DFT results

| compound | symmetry | functional | result |
|---|---|---|---|
| ZnTa2O6 | Pbcn | HSE06 | conventional cell volume (Z = 4) 409.0 Å³ |
| GeSi₅ | Imm2 | r²SCAN | unit cell volume (12 atoms) 246.0 Å³ |
| CaTiAu₂Ge | I-4m2 | optB88-vdW | cell volume 206.3 Å³; number of formula units Z 2 |
| Ca7PbZn24O32 | P1 | B3LYP | unit-cell volume (64 atoms) 872.3 Å³ |
| ordered SnSe₀.₅S₀.₅ | Pmc2₁ | r²SCAN+rVV10 | unit cell volume (8 atoms) 207.6 Å³ |
| BaTa7O9 | P4/mmm | MACE-MPA-0 (machine-learned potential) | unit cell volume 224.7 Å³; number of formula units Z 1 |
| Pd₄Au₃Ag | C2/m | GGA-PBE | unit-cell volume (Z = 2) 264.6 Å³ |
| Si₈Sb₃As₈ | P-3 | r²SCAN+D4 | cell volume (38 atoms) 985.7 Å³; volume per atom 25.94 Å³ |
| Y₈O₈STe₃ | P4/mmm | MACE-MPA-0 (machine-learned potential) | volume of the unit cell 374.7 Å³; number of formula units Z 1 |
| MgCoO₂ | Pmn2₁ | GGA-PBEsol | unit cell volume 92.54 Å³; number of formula units Z 2 |
| ZrHf₂TiS₈ | C222 | GGA-PBE | unit cell volume 554.3 Å³; number of formula units Z 2 |
| Ir₅Si₁₁ | Im-3m | r²SCAN | unit-cell volume (Z = 6) 1471 Å³; volume per atom 15.32 Å³ |
| ZrCo₆Ge₆ | P6/mmm | PET-OMat-S (machine-learned potential) | unit cell volume (Z = 1) 172.4 Å³; volume per atom 13.26 Å³ |
| NiCoS2 | P-4m2 | r²SCAN+rVV10 | unit-cell volume 64.80 Å³; number of atoms in the cell 4 |
| Co₃Mn₂Pd₂Ni | P-4m2 | WC | volume of the conventional unit cell (8 atoms) 96.86 Å³ |
| SbNTe | P21/c | rVV10 | cell volume (Z = 4) 413.4 Å³ |
| FeCo₅ | P-3m1 | r²SCAN | unit cell volume (Z = 1) 66.66 Å³ |
| BiSc₃O₆ | Ia-3 | r²SCAN+rVV10 | volume of the conventional unit cell (80 atoms) 1042 Å³ |
| Ba₂LuUO₆ | Fm-3m | r²SCAN+U | volume of the unit cell 652.0 Å³; number of atoms in the cell 40 |
| VAu | Pm-3m | LDA | unit-cell volume (Z = 1) 30.70 Å³ |
| Mg₂SnGeN₄ | Pmn2₁ | r²SCAN | unit cell volume 203.8 Å³; number of formula units Z 2; volume per atom 12.74 Å³ |
| CsLiGaI3 | P21/m | r²SCAN+rVV10 | volume of the unit cell (Z = 2) 493.0 Å³ |
| Ba₃MgTaNbO₉ | P3m1 | r²SCAN | conventional cell volume 205.7 Å³; number of atoms in the cell 15 |
| Al₂Hf₅N₃ | R-3m | r²SCAN | unit-cell volume (hexagonal axes, Z = 3) 443.7 Å³; volume per atom 14.79 Å³ |
| Y₂ScAlO₆ | P-6m2 | GGA-PBE | cell volume 129.0 Å³; number of formula units Z 1 |
| HfZrO2F4 | C2 | r²SCAN | cell volume V 206.2 Å³; number of formula units Z 2 |
| CsK₂InCl₆ | R-3 | GGA-PBEsol | cell volume (hexagonal axes) 1013 Å³; number of atoms in the cell 30; volume per atom 33.75 Å³ |
| cubic antiperovskite Ba₃NAs | - | PET-OMat-S (machine-learned potential) | cell volume (5 atoms) 165.2 Å³ |
| FeSnPb | Ima2 | r²SCAN | volume of the unit cell (12 atoms) 257.7 Å³; volume per atom 21.47 Å³ |
| Cs₂Tl₂MnO₄ | P2₁/m | PBE+U | conventional cell volume 424.6 Å³; number of formula units Z 2; volume per atom 23.59 Å³ |
| W₂Sn₃SSe₉ | P3m1 | r²SCAN+rVV10 | unit cell volume 356.5 Å³; number of atoms in the cell 15; volume per atom 23.76 Å³ |
| xenotime yttrium phosphate | I4₁/amd | PBE0 | unit cell volume (Z = 4) 286.8 Å³ |